Calculated properties

orthorhombic NiBiO$_3$ in #62 by GGA-PBEsol -> volume of the unit cell (Z = 4) 219.8 Å³
orthorhombic Ir$_5$Re in #65 by r2SCAN+SOC -> unit cell volume (12 atoms) 171.2 Å³
trigonal PdTiTe$_4$ in #164 by GGA-PBEsol -> cell volume V (6 atoms) 151.5 Å³, volume per atom 25.25 Å³
orthorhombic AlGaInP$_3$ in #36 by GGA-PBEsol -> cell volume V 524.8 Å³, number of formula units Z 4, volume per atom 21.87 Å³
hexagonal Ga$_2$InAu$_2$ in #194 by GGA-PBE -> unit cell volume (10 atoms) 210.8 Å³
Mn2Al in I4/mmm by r²SCAN -> unit cell volume (6 atoms) 67.74 Å³, volume per atom 11.29 Å³
tetragonal SnCu$_2$Ni in #123 by GGA-PBEsol -> cell volume V 53.15 Å³, number of atoms in the cell 4, volume per atom 13.29 Å³
orthorhombic Al$_2$NbTi$_2$ in #71 by r²SCAN -> volume of the conventional unit cell 165.8 Å³, number of atoms in the cell 10, volume per atom 16.58 Å³
PtNi3Al6 in P3m1 by r²SCAN -> unit cell volume (10 atoms) 141.7 Å³
orthorhombic GeTe in #36 by r2SCAN+rVV10 -> cell volume V 214.1 Å³, number of formula units Z 4
triclinic VSc$_2$Te$_5$ in #2 by r2SCAN+rVV10 -> cell volume 464.0 Å³, number of atoms in the cell 16
triclinic Mn$_5$Li$_4$O$_9$ in #1 by r²SCAN -> unit cell volume (Z = 1) 164.7 Å³
Heusler ZrNi2In in Fm-3m by LDA -> volume of the conventional unit cell 234.6 Å³, number of formula units Z 4
monoclinic Ir$_6$ZrHf$_2$Sc$_3$ in #12 by PET-MAD-S 1.6 (machine-learned potential) -> volume of the conventional unit cell 412.3 Å³, number of formula units Z 2
cubic TiSiO$_4$ in #216 by rigid-ion Morse (force field) -> unit cell volume (Z = 4) 480.4 Å³
monoclinic Ti$_2$Co$_3$PtSi$_2$ in #6 by r²SCAN -> volume of the unit cell 102.3 Å³, number of atoms in the cell 8, volume per atom 12.79 Å³